With HSE06, we obtain for WS<sub>4</sub> (C2/c, #15) a computed band gap of 1.88 eV.
Calculations on K<sub>3</sub>SbSe<sub>3</sub> (P2<sub>1</sub>3, #198) with r2SCAN+rVV10 yield an average on-site force constant of K of 31 N/m, an average on-site force constant of Sb of 152 N/m and an average on-site force constant of Se of 75 N/m.
Calculations on the (11-20) surface of NbPr<sub>3</sub>O<sub>4</sub>Cl<sub>6</sub> (P6<sub>3</sub>/m, #176) (top layer Cl (out of OCl), then Cl, Cl, Cl (out of PrCl), Pr (out of PrCl), Pr, O (out of OCl) and OCl) with r²SCAN yield an outward relaxation of surface Cl atoms relative to the slab center of 0.29 Å.
With r²SCAN, we obtain for Ga<sub>9</sub>Au<sub>2</sub>Sr<sub>3</sub> (Immm, #71) an average QTAIM atomic volume of Sr of 18.2 Å^3, an average QTAIM atomic volume of Au of 25.7 Å^3 and an average QTAIM atomic volume of Ga of 20.5 Å^3.
With r2SCAN+rVV10, we obtain for Ta(110) (Im-3m)/Ca<sub>3</sub>PN(110) (Pm-3m) (remark: this method failed a lab check: work of separation) a work of interfacial separation of 1.64 J m⁻².
With r2SCAN with spin–orbit coupling, we obtain for conduction electrons in cadmium monosulfide (P6<sub>3</sub>mc, #186) a thermoelectric power at room temperature and a carrier density of 1e+18 cm⁻³ of -262 μV K⁻¹ and a thermoelectric power at room temperature and a carrier density of 1e+19 cm⁻³ of -100 μV K⁻¹.
Calculations on ZnBaAsF (P4/nmm, #129) (at a temperature of 300 K) with r²SCAN yield a lattice contribution to the thermal conductivity along a within one grain of size 100 nm of 3.4 W m⁻¹ K⁻¹, a b-axis lattice thermal conductivity of a single 100 nm grain of 3.4 W m⁻¹ K⁻¹ and an intragranular κ<sub>lat</sub> along the c axis (grain size 100 nm) of 1.9 W m⁻¹ K⁻¹.
With r2SCAN+rVV10, we obtain for AlSb(110) (F-43m)/InGaSb<sub>2</sub>(100) (P-4m2) [zincblende (110)], lattice match 2 a work of interfacial separation of 1.35 J m⁻², a smallest cross-interface atomic separation of 2.67 Å and an interfacial dipole energy of -0.0304 eV.
With r²SCAN, we obtain for crystalline AlNb on top of amorphous Al<sub>2</sub>O<sub>3</sub>, with 7 O/nm² at the interface (remark: a learned potential made the glass; this method failed its lab check) an EWF of 3.974 eV.
With r²SCAN, we obtain for Fe3PdPt2 (Imma) a first-neighbor distance r(Fe–Pt) of 2.66 Å and a first-neighbor distance r(Fe–Pd) of 2.67 Å.
Calculations on rhombohedral gadolinium oxide fluoride with r²SCAN yield a specific heat at constant volume at 298 K of 0.329 J/(g K).
Calculations on a H interstitial in MgB<sub>2</sub>C<sub>2</sub> (Cmce, #64) with r2SCAN with HSE06 band edges yield a charge-state transition level (+/-) referenced to the VBM of 1.32 eV and a charge-state transition level (+/-) under the CBM of 0.57 eV.
With r²SCAN, we obtain for Zr<sub>2</sub>SrF<sub>11</sub> (Ibam, #72) a cell volume per atom of 16.3 Å^3/atom.
With r²SCAN, we obtain for AgYBaO<sub>3</sub> (P2<sub>1</sub>/m, #11) a B<sub>0</sub> of 91 GPa.
Calculations on C<sub>10</sub>H<sub>10</sub>ClNO<sub>3</sub> (P2<sub>1</sub>, #4) with r2SCAN+rVV10 yield a first-neighbor distance r(H–O) of 0.98 Å, a first-neighbor distance r(C–H) of 1.08 Å, a first-neighbor distance r(C–O) of 1.22 Å, a first-neighbor distance r(C–N) of 1.36 Å, a minimum C–C interatomic distance of 1.39 Å and a first-neighbor distance r(C–Cl) of 1.74 Å.
With r²SCAN, we obtain for SnSrF<sub>4</sub> (P4/mmm, #123) an average QTAIM atomic volume of Sr of 16.4 Å^3, an average QTAIM atomic volume of Sn of 19.2 Å^3 and an average QTAIM atomic volume of F of 15.3 Å^3.
With r²SCAN, we obtain for In<sub>3</sub>ZnBa (I-4m2, #119) a worst-axis resistivity scaling figure of merit ρ<sub>0</sub> × λ of 25.4 ×10⁻¹⁶ Ω m².
With r2SCAN+rVV10 shifted to the HSE06 gap, we obtain for Sc<sub>2</sub>SeSBr<sub>2</sub> (Pmm2, #25) a computed optical absorption onset relative to E<sub>g</sub> of 0.47 eV, an absorption threshold for vertical transitions at α = 10 μm⁻¹ of 3.35 eV, a direct-transition absorption coefficient α(589 nm) of 0.00 per μm and an ideal solar cell efficiency for a 0.5 μm thick absorber with direct absorption only of 4.5 %.
Calculations on disulphur dichloride (Fdd2, #43) with r2SCAN+rVV10 shifted to the HSE06 gap yield an absorption threshold for vertical transitions at α = 1 μm⁻¹ of 3.82 eV, a computed optical absorption onset relative to E<sub>g</sub> of 0.05 eV, an absorption threshold for vertical transitions at α = 10 μm⁻¹ of 3.91 eV, a direct-transition absorption coefficient α(589 nm) of 0.00 per μm and an ideal solar cell efficiency for a 0.5 μm thick absorber with direct absorption only of 0.2 %.
With r²SCAN, we obtain for InV<sub>2</sub>C (P6<sub>3</sub>/mmc, #194) a shear modulus of elasticity of 113 GPa and an E of 276 GPa.
With r2SCAN+rVV10, we obtain for UCd<sub>2</sub>Na<sub>3</sub>Se<sub>6</sub> (C2/m, #12) a ΔE<sub>f</sub> of -1.18 eV atom⁻¹.
Calculations on Ge substituting for Cu (site 1 of 2) in Cu3Al (Pmmn) (1 in 24) with HSE06 yield an energy of substitution of 0.41 eV.
With r2SCAN+rVV10, we obtain for C<sub>14</sub>H<sub>8</sub>Se<sub>2</sub> (P2<sub>1</sub>/c, #14) a 2p orbital population per C atom (occupied states) of 3.1, a 1s orbital population per H atom (occupied states) of 0.7, a mean energy of the filled hydrogen 1s states measured from the valence band edge of -6.43 eV, a 4p orbital population per Se atom (occupied states) of 3.8 and a mean energy of the filled selenium 4p states measured from the valence band edge of -3.35 eV.
With r²SCAN, we obtain for PaKOS<sub>2</sub> (P4/mmm, #123) an O-site V<sub>zz</sub> of 0.66 ×10²¹ V/m², a (V<sub>xx</sub> − V<sub>yy</sub>)/V<sub>zz</sub> at the O site of 0.00, an O quadrupolar coupling constant C<sub>Q</sub> (absolute value) of 0.408 MHz, a highest zero-field quadrupole resonance frequency of the O nuclei of 0.122 MHz, a S-site V<sub>zz</sub> of -2.51 ×10²¹ V/m² and a (V<sub>xx</sub> − V<sub>yy</sub>)/V<sub>zz</sub> at the S site of 0.31.